Computed values

* InY2Na3O6 [C2/m, #12]: r2SCAN shifted to the HSE06 gap refractive index at long wavelengths 1.82, electronic permittivity 3.33, refractive index at 589 nm 1.86, birefringence at long wavelengths 0.083, birefringence at 589 nm 0.090, Abbe number 36
* ZnCuLa2As2O2 [P-4m2, #115], at 600 kelvin: r²SCAN cubic forces at classical thermal displacements percent of harmonic 25, four phonon percent of heat carrying phonons scattering 19, tunnelling percent of conductivity 6
* SrMgPd2Zn2 [P-3m1]: HSE lowest optical phonon at the zone centre (negative if imaginary) 52.87 cm⁻¹
* BaCe(CO3)2F [R-3m], (0001) surface, ending in half a plane of Ba over F: r2SCAN+U tensile surface stress averaged over directions -0.4 N/m